DFT results

| formula | symmetry | case | theory | remark | result |
|---|---|---|---|---|---|
| ZrNF (zirconium nitride fluoride) | P2₁/c, #14 | - | DFT (r2SCAN) | - | energy above hull (E_hull) 0.0 meV atom⁻¹; cohesion energy 6.62 eV/atom; ρ_calc 5.43 g/cm3 |
| SbGa₃N₂As₂ | Cm, #8 | at 3 GPa | PET-MAD-S 1.6 (machine-learned potential) | - | cell volume per atom 17.8 Å^3/atom |
| La₁₁Au₄In₉ | Cmmm, #65 | - | DFT (r2SCAN) | - | Fermi-level density of states 0.67 per eV per atom |
| Ti₂WZn | P4/mmm, #123 | - | DFT (r2SCAN) | - | Bader partial charge averaged over Ti sites 1.18 e; Bader partial charge averaged over W sites -1.41 e; Bader partial charge averaged over Zn sites -0.95 e |
| P-3m1 MgI2(0001) on P42/mnm GeO2(100) | - | - | r²SCAN+rVV10 with HSE06 band edges | - | valence-band edge of MgI₂ above that of GeO₂ 2.85 eV; conduction-band edge of MgI₂ above that of GeO₂ 3.24 eV |
| TiAl(101) on ZrSi₂(111) (C49 structure) | - | - | r²SCAN+rVV10 | this method failed its lab check | work of separation (WoS) 3.02 J m-2; adhesion work (no more than twice the surface energy of the metal) 3.02 J m-2; contact angle θ 62 ° |
| CuNiO₂ | I4₁22, #98 | +3% biaxial strain in the (100) plane, other dimensions held | DFT (PBEsol) | - | density of states within about 0.2 eV of the Fermi energy 0.719 states/eV per atom; total energy per atom referenced to zero strain 24.65 meV atom⁻¹; half-trace of the in-plane stress tensor (compression negative) 12.11 GPa |
| Ta₄Mo₃Cr | P4/mmm, #123 | - | DFT (r2SCAN) | - | abs(m_spin) on Cr (SOC) 1.01 Bohr magnetons; total spin moment (SOC included) 0.63 μB per formula unit |
| NaSb(PO₄)₂ | C2/m, #12 | - | DFT (r2SCAN) | - | net spin moment 0.00 Bohr magnetons per atom |
| Mg3Ga2Cl8 | C2/m | - | r²SCAN+rVV10 | - | electron affinity EEA of the free-standing monolayer 1.59 eV; single-layer thickness (outermost atoms, center to center) 5.84 Å; basal spacing of the crystal 7.04 Å; closest interlayer contact distance 3.33 Å |
| BaY₂PdSe₄ | Cmcm, #63 | - | r²SCAN+rVV10 | has imaginary modes; without LO-TO splitting | top zone-centre optical mode 225 1/cm |
| Mg₃V₂O₈ (magnesium orthovanadate) | R3̄m, #166 | n-type carriers | HSE06+SOC | The electrons are so heavy that they may hop rather than move in bands, which the calculation assumes | peak τ-scaled power factor σS²/τ at room temperature 20 ×10¹⁰ W/(m K² s); peak τ-scaled power factor σS²/τ at 600 K 21 ×10¹⁰ W/(m K² s); peak τ-scaled power factor σS²/τ at 900 K 20 ×10¹⁰ W/(m K² s) |
| Cs₂NbIBr₅ | I4mm, #107 | - | hybrid DFT (HSE06) | - | maximum absolute local magnetic moment on Nb (atomic-sphere integration) 0.70 Bohr magnetons |
| Ba₆PdAu | R3̄, #148 | - | DFT (r2SCAN) | - | total spin moment (SOC included) 0.64 μB per formula unit |
| ZrSe | P6₃/mmc, #194 | - | DFT (r2SCAN) | - | interband contribution to ε2 at 3 eV 10; interband contribution to ε2 at 5 eV 6.2 |
| hexagonal lanthanum(III) oxide | P3̄m1, #164 | Ge_{La}-N_{O} associate | hybrid DFT (HSE06) | some electrons of Ge_La–N_O(-4) may be the host's own | binding energy for Ge_{La}³⁻ + N_{O}⁻ ⇌ (Ge_{La}–N_{O})⁴⁻ (positive = bound) 0.34 eV |
| LaLuO₃ (lanthanum lutetium oxide) | R3̄, #148 | - | DFT (r2SCAN) | - | conduction-band effective mass 0.70 m_e |
| Mg₂Au₄GaSn | R3̄m, #166 | - | DFT (r2SCAN) | - | formation enthalpy -0.32 eV/atom |
| Y2MgSi2 | P4/mbm | (100) surface, ending in half a plane of Mg over Si | DFT (r2SCAN) | - | surface energy γ 1.42 J m-2 |
| NbSCl | P6₃mc, #186 | - | HSE06+D3 | - | calculated electronic band gap 1.28 eV |
| CClN | R3m, #160 | - | rVV10 | - | formation enthalpy 0.22 eV/atom |
| MgScRh | P-62m | - | DFT (PBEsol) | - | lowest Γ-point phonon frequency excluding acoustic modes (imaginary reported as negative) 77.74 1/cm; basal-plane ρe-ph at room temperature 54.31 micro-ohm cm; c-axis electron-phonon resistivity at room temperature 54.03 micro-ohm cm; electron-phonon coupling constant λ 0.508; electron mean free path at room temperature 3.598 nm |
| Hf6Zn4InPb | I4/mmm | +2% biaxial strain in the (001) plane | hybrid DFT (HSE06) | - | density of states within about 0.4 eV of the Fermi energy 0.571 states/eV per atom; half-trace of the in-plane stress tensor (compression negative) 2.822 GPa |
| Cs₃Ga₂F₉ | P6₃/mmc, #194 | at 300 K | DFT (r2SCAN) | - | Λ_median of heat-carrying phonons 6.2 nm; median group velocity of heat-carrying phonons 1.5 km s⁻¹; median lifetime of heat-carrying phonons 3.9 ps |